Crystal  Space group  Functional  Result
CdGe2I6  P-3m1, no. 164  DFT (LDA)  unit cell volume 305.2 Å³; number of atoms in the cell 9
VN  I4_1md, no. 109  optB86b-vdW  conventional cell volume (Z = 4) 67.90 Å³
Li2MgPb  Fm-3m, no. 225  DFT-PBE  cell volume (16 atoms) 318.4 Å³
hexagonal WO3  P6/mmm  SevenNet-l3i5 (machine-learned potential)  cell volume (12 atoms) 188.4 Å³
Sr4Pd2Ag3  C2/m, no. 12  DFT-r2SCAN  unit cell volume 511.4 Å³; number of formula units Z 2
YCuTe2  P2/m  PET-OMat-S (machine-learned potential)  cell volume V 224.8 Å³; number of atoms in the cell 8; volume per atom 28.10 Å³
SrS2  C2/c, no. 15  r2SCAN+rVV10  volume of the unit cell (Z = 4) 302.9 Å³
Mg8Sn3Se14  P2/c, no. 13  r2SCAN+rVV10  unit cell volume (Z = 2) 1136 Å³